Simulation summary

[MS0] PPdRu (F-43m), platinum-for-palladium substitution (Pt_Pd), 1 in every 8 substituted (remark: doubtful: it includes the strain energy of another functional's geometry): substitution energy = -0.03 eV
[r²SCAN+rVV10] Cl6Ge2LiTl (C2/c): formation energy per atom = -1.21 eV atom⁻¹
[derived from G0W0 from HSE06] F6GaMgTl (Imma): one-shot GW bandgap correction ΔEg on top of HSE06 = 2.84 eV
[r²SCAN] Cs2I6O18Sn (R-3): highest polar longitudinal optical phonon frequency = 838 1/cm
[LDA] ClO6PtRb (P312) (remark: doubtful: it includes the strain energy of another functional's geometry): formation energy per atom = -0.59 eV atom⁻¹
[optB88-vdW] ZrTa2Nb2 (C2/m) (remark: doubtful: it includes the strain energy of another functional's geometry): formation energy per atom = 0.05 eV atom⁻¹
[r²SCAN + spin-orbit coupling] F6SnZn (P-31c): valence-band spin splitting Δv = 0.00 meV, spin-splitting coefficient αVB = 0.00 eV Å, conduction-electron spin splitting = 0.00 meV, spin-splitting strength α in the conduction band = 0.00 eV Å
[r²SCAN] TiCuP (Pnma): absorption cross section per particle volume (C_abs/V) for a small sphere immersed in water, 400 to 700 nm = 14 μm²/μm³, absorption cross section per particle volume (C_abs/V) for a small sphere immersed in water, 700 to 1350 nm = 5.6 μm²/μm³
[r²SCAN] N2ZnZr (I41/amd): bulk modulus K = 179 GPa
[r²SCAN] AuPd3Zr8 (P4/mmm): average volume of zirconium atoms by Bader partitioning = 17.8 Å3, average volume of palladium atoms by Bader partitioning = 23.5 Å3, average volume of gold atoms by Bader partitioning = 25.7 Å3
[r²SCAN+rVV10 with HSE06 band edges] Ag2GaInSe4 (I-4), indium antisite on the gallium site (In_Ga), growth conditions giving the lowest defect formation energy: defect formation enthalpy with the Fermi energy at midgap = 0.06 eV
[OFR2] RuTa4W (P4/mmm) (remark: doubtful: it includes the strain energy of another functional's geometry): formation energy per atom = -0.23 eV atom⁻¹
[r²SCAN+rVV10] C10H10O2S2 (C2/c): average volume of carbon atoms by Bader partitioning = 10.4 Å3, average volume of hydrogen atoms by Bader partitioning = 6.1 Å3, average volume of oxygen atoms by Bader partitioning = 13.7 Å3, average volume of sulfur atoms by Bader partitioning = 25.0 Å3
[Meep, on r²SCAN+U with the gap of HSE06] CaCu2O4 (I41/a): extinction ratio of the wire-grid polariser at a wavelength of 365 nm = 19.8 dB, wire-grid polarizer transmittance at 365 nm = 71 %
[r²SCAN+rVV10] KLaSe2 (R-3m): distance to the convex hull = 0.0 meV/atom, cohesive energy per atom = 4.74 eV atom⁻¹, crystallographic density Dx = 4.38 g/cm3
[r²SCAN] Mn5Nb4Ti (P4/mmm): Ti 3d projected DOS at the Fermi level (states/eV per Ti atom) = 0.18, Nb 4d projected DOS at the Fermi level (states/eV per Nb atom) = 0.15, Mn 3d projected DOS at the Fermi level (states/eV per Mn atom) = 0.39
[PBEsol] CoMoO6Y2 (R-3) (remark: not the ground state): magnetic moment per atom = 0.30 μ_B/atom
[PBEsol] Cs2Sr2PAs (P4mm), -0.75% biaxial strain in the (001) plane: strain energy = 0.508 meV/atom, mean in-plane normal stress in the tension-positive convention = -0.255 GPa
[HSE06 + spin-orbit coupling] Y2Hf2O5S2 (I4/mmm), holes: Seebeck coefficient S at T = 900 K and doping concentration 1e+18 cm⁻³ = 657 μV K⁻¹, Seebeck coefficient S at T = 900 K and doping concentration 1e+19 cm⁻³ = 459 μV K⁻¹, Seebeck coefficient S at T = 900 K and doping concentration 1e+20 cm⁻³ = 264 μV K⁻¹, Seebeck coefficient S at T = 900 K and doping concentration 1e+21 cm⁻³ = 93 μV K⁻¹
[HSE06] AgIn2PSe2 (I-4m2), -1% biaxial strain in the (001) plane: out-of-plane strain normal to (001) = 1.231 %
[r²SCAN] LaNiPdSbSn (P4/nmm): plasma energy ħω_p = 4.36 eV, root-mean-square Fermi velocity = 6.19 ×10⁵ m/s, ρ0 × λ = 16.7 ×10⁻¹⁶ Ω m², minimum unscreened plasma frequency = 3.80 eV, ωp,max = 4.62 eV, ρλ along the most favorable axis = 14.7 ×10⁻¹⁶ Ω m²
[r²SCAN+rVV10] amorphous Si63Al17Ca10Ge10 oxide (remark: a learned potential made the glass): mass density ρm = 2.59 g/cm3
[r²SCAN+rVV10] VSe2 (Fmm2): average volume of vanadium atoms by Bader partitioning = 9.9 Å3, average volume of selenium atoms by Bader partitioning = 26.3 Å3
[r²SCAN] Cd5CuPd2 (Cmmm) (remark: without LO-TO splitting): highest Γ-point phonon frequency = 185 1/cm